DFT results

## MgPt3S6O24 in R3, at 300 K
r2SCAN results
median heat-carrier speed: 2.6 km s⁻¹

## bütschliite K2CaC2O6, at 300 K
r2SCAN results
median heat-carrier speed: 2.5 km s⁻¹

## Th2N2Te in I4/mmm, at 300 K
r2SCAN results
median speed of heat-carrying phonons along the highest-κ direction: 1.8 km s⁻¹
median τ of heat-carrying phonons along the κ_max direction: 11 ps

## layered LiCrO2 in R-3m, at 300 K
r2SCAN+U results
median speed of heat-carrying phonons along the highest-κ direction: 4.0 km s⁻¹
median τ of heat-carrying phonons along the κ_max direction: 3.5 ps

## TaFe2Te3 in P21/m, at 600 K
r2SCAN+rVV10 results
v_median of heat carriers along the axis of smallest κ: 1.0 km s⁻¹
median phonon lifetime (heat-carrying modes, minimum-κ direction): 32 ps

## PdNdKO3 in C2/m, at 300 K
r2SCAN results
v_median of heat carriers along the axis of smallest κ: 1.7 km s⁻¹
median phonon lifetime (heat-carrying modes, minimum-κ direction): 14 ps

## Ca2Sr2Sb2O in I4/mmm, at 300 K
r2SCAN+rVV10 results
median speed of heat-carrying phonons along the highest-κ direction: 2.1 km s⁻¹
median τ of heat-carrying phonons along the κ_max direction: 10 ps

## ZrOTe in P4/nmm, at 600 K
r2SCAN+rVV10 results
median speed of heat-carrying phonons along the highest-κ direction: 2.5 km s⁻¹
median τ of heat-carrying phonons along the κ_max direction: 6.3 ps